DFT results

neodymium phosphate in P6222, no. 180 was studied in DFT-r2SCAN, where its lowest mode Grüneisen parameter among Γ-point phonons above 50 cm⁻¹ equals -2.40, its −∂ln ω/∂ln V of the highest-frequency phonon at Γ equals 0.65, its slope of wavenumber versus pressure for the highest mode at the Brillouin zone centre equals 6.87 cm⁻¹ per GPa, its frequency of the highest optical mode at q = 0 neglecting LO–TO splitting equals 1110 cm-1, its pressure shift rate dν/dP of the highest-wavenumber Raman band equals 6.87 cm⁻¹ per GPa and its bulk modulus from hydrostatic compression equals 105 GPa.